Ba3PdV4(PO4)8 (P1) / HSE06 / enthalpy of formation -2.53 eV/atom
AuRhO2 (R-3m), at the lattice parameters of AuCoO2 / HLE17 / calculated minimum direct band gap 1.559 eV
Y4PdAg (F-43m) / r2SCAN / number of electrons outside the atoms per formula unit 0.43
CaCu2F6 (I4/mmm) / r2SCAN / band gap pressure coefficient -11.6 meV/GPa / calculated slope of Eg versus the natural logarithm of volume 1.05 eV / calculated dE_g^dir/d ln V 1.05 eV / logarithmic derivative of the magnetic moment with respect to volume 0.06 / incompressibility K 90.5 GPa
CrFeIr6 (P4/mmm) / r2SCAN / average interband ε₂ between 800 and 2500 nm 75
a-Ge26Te49S25 (at.%) / r2SCAN+rVV10 (remark: a learned potential made the glass) / density ρ 4.62 g/cc
barium magnesium tantalum oxide (P-3m1), tungsten on the tantalum site / HSE06 / transition level ε(1+/0) measured from the VBM 3.57 eV / transition level ε(1+/0) measured down from the CBM 1.29 eV / transition level ε(0/1-) measured from the VBM 4.09 eV / transition level ε(0/1-) measured down from the CBM 0.76 eV / transition level ε(1-/2-) measured from the VBM 4.50 eV / transition level ε(1-/2-) measured down from the CBM 0.35 eV
Na3PtSb2 (Immm) / r2SCAN+rVV10 / ε″ (interband, 3 eV) 9.0 / ε″ (interband, 5 eV) 7.9
Y2NiF8 (C2/m), neutral F vacancy (next to 1 Ni and 1 Y), 33-atom cell / PBEsol / net μ_spin per cell 5 μB / largest atomic spin magnetic moment 1.562 μB
Y4InCBi (Cmcm) / r2SCAN / electronic density of states N(EF) with SO coupling 0.11 per eV per atom
In(SeO3)F (P-1) / HSE06 / calculated Eg (direct) 4.84 eV / calculated band gap including spin-orbit coupling 4.57 eV
K2Cr2US6 (C2/m) / r2SCAN shifted to the HSE06 gap / long-wavelength refractive index 2.34 / high-frequency dielectric constant ε∞ 5.46 / RI at 589 nm 2.54 / static electronic birefringence 0.316 / birefringence at a wavelength of 589 nm 0.543 / absorption threshold for vertical transitions at α = 1 μm⁻¹ 1.97 eV
GeSi3 (P-4m2), gallium on the germanium site, under the most favorable growth conditions for the defect / r2SCAN with HSE06 band edges / formation energy with the Fermi level at midgap 0.43 eV
chromium disilicide (P4/mmm) / MVS (remark: not the ground state) / N(E) within ~0.2 eV of EF 0.268 states/eV per atom / average Fermi velocity 4.950 10⁵ m/s / spin polarization ratio near the Fermi energy -62.88 % / largest atomic spin magnetic moment 1.969 μB
Rb3Ag2AuCl6 (C2/m) / PBEsol / Hill shear modulus 1.12 GPa / aggregate Young's modulus Y (VRH) 3.25 GPa / VRH Poisson's ratio 0.443 / speed of sound (longitudinal, polycrystalline) 1.940 km s⁻¹ / shear sound speed (polycrystalline) 0.620 km s⁻¹
Y3Cu2Ge3 (Cmcm) / r2SCAN / μ0M 0.079 T / spin polarization P at the Fermi energy 25 %